K2UF6 (space group P-62m) by HISS -> conventional cell volume (9 atoms) 139.5 Å³
W2V2CN3 (space group Pmm2, #25) by PW91 -> conventional cell volume (8 atoms) 77.78 Å³
Ru2YSi2 (space group I4/mmm, #139) by PET-OMAD-S (machine-learned potential) -> conventional cell volume 162.3 Å³, number of formula units Z 2
Pt4IrCo (space group C2/m, #12) by MACE-MPA-0 (machine-learned potential) -> conventional cell volume 177.4 Å³, number of atoms in the cell 12, volume per atom 14.79 Å³
WNiN2 (space group P6_3/mmc, #194) by r2SCAN+rVV10 -> conventional cell volume 75.68 Å³, number of atoms in the cell 8
AlHf2C (space group R-3m, #166) by HSE06 -> conventional cell volume (hexagonal axes) 199.3 Å³, number of atoms in the cell 12, volume per atom 16.61 Å³
Zn2CdS3 (space group Cc, #9) by HSE06 -> conventional cell volume 519.5 Å³, number of formula units Z 4
LuGa3O6 (space group Cm, #8) by PBE -> conventional cell volume (20 atoms) 252.7 Å³
Ca2SbTaO6 (space group I4/m, #87) by r2SCAN+D3(BJ) -> conventional cell volume 269.6 Å³, number of formula units Z 2
CrZrHf2N4 (space group Pmmm, #47) by HSE06 -> conventional cell volume 89.34 Å³, number of atoms in the cell 8, volume per atom 11.17 Å³
WPtSe3 (space group P3, #143) by r2SCAN+rVV10 -> conventional cell volume 1262 Å³, number of atoms in the cell 60
CrTaTi4Si4 (space group P3m1, #156) by r²SCAN (remark: doubtful) -> conventional cell volume (10 atoms) 178.0 Å³
Al2Cu2SeS3 (space group C2, #5) by r2SCAN+SOC -> conventional cell volume 305.9 Å³, number of formula units Z 2, volume per atom 19.12 Å³
VHg2 (space group I4/mmm) by r²SCAN (remark: doubtful: it relaxed to a cell whose proportions differ from the given one's by over 8%) -> conventional cell volume 118.5 Å³, number of atoms in the cell 6
Ga3Ag2 (space group P-3m1, #164) by PET-OMat-S (machine-learned potential) -> conventional cell volume (Z = 1) 97.02 Å³, volume per atom 19.40 Å³
CuY2LiTe4 (space group Pmc2_1, #26) by r²SCAN -> conventional cell volume 474.6 Å³, number of atoms in the cell 16